First-principles data

Compound	Symmetry	Functional	Electronic mean free path ℓ at T = 300 K from r²SCAN, with any spin–orbit coupling correction included [nm]	ρph(300 K) from r2SCAN with any SOC correction [micro-ohm cm]	r2SCAN square-wire resistivity ρ (w = 8 nm, T = 300 K, any SOC correction included) [micro-ohm cm]	Drude momentum relaxation time of electrons at 300 K in r2SCAN, with any spin-orbit coupling correction included [fs]	Electrical resistivity anisotropy ratio (max/min)	Phonon-limited electrical resistivity at 300 K in the lowest-resistivity direction [micro-ohm cm]
rhombohedral Mo4P3Te2	R-3m	the Boltzmann equation for a metal (on r2SCAN's electron-phonon coupling, with PBEsol's spin-orbit correction)	6.0	39.28	37.5	13.8	20.75	26.81